First-principles data

At the r2SCAN meta-GGA level, Pb2Zn3(PO4)2(TeO3)2 (No. 14) shows a nearest neighbours (P–O) of 1.53 Å, a nearest neighbours (Te–O) of 1.90 Å, a nearest neighbours (Zn–O) of 1.93 Å and a nearest neighbours (Pb–O) of 2.44 Å. According to r2SCAN meta-GGA, ordered Nb2In0.5Al0.5C (No. 187) has an interband ε2 (0.5 eV) of 26, an interband ε2 (0.75 eV) of 29, an interband ε2 (1 eV) of 25, an interband ε2 (1.25 eV) of 22, an interband ε2 (1.5 eV) of 23 and an interband ε2 (2 eV) of 14. At the r2SCAN meta-GGA level, MnAg3 (No. 139) shows a density of 9.29 g/cm³, an energy above competing phases of 49 meV/atom, a cohesive energy of 2.92 eV/atom and a states at Fermi level of 0.25 per eV per atom. At the HSE06 hybrid DFT level, CaMg9Si10As20 (No. 82) shows a computed band gap with spin-orbit coupling of 1.76 eV. According to r2SCAN + spin-orbit coupling, Ta2Ni3Ge (P63/mmc) has an orbital moments (spins along c, Ta) of -0.050 μB, an orbital moments (spins along c, Ni) of 0.050 μB, an orbital moments (spins along a, Ta) of -0.048 μB and an orbital moments (spins along a, Ni) of 0.050 μB. According to r2SCAN meta-GGA, Hf2Co21B6 (No. 225) has a volume of 10.1 Å³/atom. At the r2SCAN+rVV10 level, ThGe(100)/TiN(100) shows a work of separation of 1.67 J/m², a shortest distance across of 2.58 Å and a contact potential of 0.979 eV. According to r2SCAN + spin-orbit coupling, hole carriers in BaNiN3 (No. 12) (remark: The undoped crystal's own electrons and holes change the coefficient by 10 μV/K or more up to 10¹⁹ per cm³ at 600 K and up to 10²⁰ at 900 K, and the second set's often at heavier doping and lower temperature too. Those values, of which some even have their sign reversed, hang on the gap, and on giving electrons and holes the same relaxation time. r2SCAN usually makes a gap too narrow. HSE06 gives these bands a gap of 1.66 eV; The holes are so heavy that they may hop rather than move in bands, which the calculation assumes) has a Seebeck coefficient at 300 K (doping 1e+18 per cm³) of 787 μV/K, a Seebeck coefficient at 300 K (doping 1e+19 per cm³) of 588 μV/K, a Seebeck coefficient at 300 K (doping 1e+20 per cm³) of 389 μV/K and a Seebeck coefficient at 300 K (doping 1e+21 per cm³) of 186 μV/K. At the r2SCAN+rVV10 level, the (102) surface of InGaBi2 (P4/nmm) shows a surface energy of 0.48 J/m2. At the r2SCAN meta-GGA level, Ti6Mn5Si (Pmmn) shows an energy above hull of 48 meV/atom, a cohesive energy of 4.30 eV/atom and a density of 5.95 g/cm³. At the r2SCAN meta-GGA level, Dy4Ir7Ge6 (Im-3m) shows an absorption of a small sphere in water (400 to 700 nm) of 8.1 μm²/μm³ and an absorption of a small sphere in water (700 to 1350 nm) of 2.7 μm²/μm³. At the r2SCAN+rVV10 level, CuGa2Te3I (No. 8) shows an energy above hull of 23 meV/atom, a cohesive energy of 3.11 eV/atom, a density of 5.59 g/cm³ and a formation energy with spin-orbit coupling of -0.361 eV/atom.